Simulation summary

GFN1-xTB (tight binding) run on 87R-carborundum finished: electron effective mass = 0.62 m_e [experimental value: SiC (phase not stated): electron mass = 0.6 m_e (mean value)]
hybrid DFT (HSE06) run on trigonal Sc2In4O9 in P-3c1, no. 165 finished: complexity factor of the electrons in HSE06 = 1, electron mass in HSE06, in the lightest direction = 0.32 mₑ, electron mass in HSE06, in the heaviest direction = 0.36 mₑ, least vertical distance from the electrons' band to the next, near its edge, in HSE06 = 0.84 eV, assured complexity factor of the electrons in HSE06 = 1, assured density-of-states mass of the electrons in HSE06 = 0.32 mₑ
HSE06 + SOC run on GaAs0.5P0.4375Sb0.0625/Ge heterostructure on a (110) GaAs substrate (remark: this method failed a lab check: barrier for electrons) finished: electron barrier from the first layer into the second = -0.135 eV
DFT (PBEsol) run on monoclinic Y4Ga2O(10-1) surface in P2_1/m, no. 11 finished: work function = 3.48 eV
hybrid DFT (HSE06) run on monoclinic CsAlTe3 in P2_1/c, no. 14 finished: calculated least direct gap = 2.23 eV, calculated band gap with spin-orbit coupling = 2.07 eV
r²SCAN+D3(BJ)-ATM run on Cs4Al4AsTe7 in P1, far pair finished: net spin moment of the cell = 2 μB, largest spin moment on one atom = 0.406 μB
r²SCAN+U run on cubic TiV2O7 in Pa-3, no. 205 finished: static dielectric constant = 37.6
hybrid DFT (HSE06) run on zircon-type hafnium(IV) silicate, (Ti_Hf + Y_Hf) complex finished: binding energy (positive if they attract) (Ti_Hf(+1) + Y_Hf(0) → Ti_Hf–Y_Hf(+1)) = 0.52 eV, binding energy (positive if they attract) (Ti_Hf(0) + Y_Hf(0) → Ti_Hf–Y_Hf(0)) = 0.20 eV, binding energy (positive if they attract) (Ti_Hf(0) + Y_Hf(-1) → Ti_Hf–Y_Hf(-1)) = 0.02 eV, binding energy (positive if they attract) (Ti_Hf(-1) + Y_Hf(-1) → Ti_Hf–Y_Hf(-2)) = -0.32 eV, binding energy (positive if they attract) (Ti_Hf(-2) + Y_Hf(-1) → Ti_Hf–Y_Hf(-3)) = -0.65 eV
r²SCAN+rVV10 with HSE06 band edges run on Pnma SrHfO3(001) on R-3m Ba3Nb2O8(01-12) finished: valence offset (film less substrate) = 0.49 eV, conduction offset (film less substrate) = 0.05 eV
r²SCAN+rVV10 run on monoclinic NaY(IO3)4 in Cc, no. 9 finished: energy above hull = 0.0 meV/atom, cohesive energy = 3.63 eV/atom, density = 5.05 g/cm³, formation energy with spin-orbit coupling = -1.085 eV/atom
r²SCAN+rVV10 run on tetragonal Ba2PtAu3Sb4 in P-4m2, no. 115 finished: interband ε2 (3 eV) = 11, interband ε2 (5 eV) = 8.0
HSE06 + SOC run on Al0.125Ga0.875As/AlP on AlP(001) finished: electron barrier from the first layer into the second = -0.580 eV, hole barrier from the first layer into the second = 1.25 eV, calculated first layer's gap = 1.58 eV, calculated second layer's gap = 2.25 eV
DFT (r2SCAN) run on orthorhombic La5PdAg2 in Pbam, no. 55 finished: electrons per atom (filled shells, Ag 4d) = 9.7, band centre from the Fermi level (filled shells, Ag 4d) = -5.01 eV
DFT (PBEsol) run on Sr2CaP2O8 in R-3m finished: bulk modulus = 100 GPa
r²SCAN+U run on orthorhombic triiron tetraoxide in Imma, no. 74 finished: other spins edge below the valence band top = 0.94 eV, other spins edge above the conduction band bottom = 0.77 eV
DFT (r2SCAN) run on tetragonal Sc2CoIr5B2 in P4/mbm, no. 127 finished: states at Fermi level with spin-orbit coupling = 0.40 per eV per atom, cohesive energy with spin-orbit coupling = 6.43 eV/atom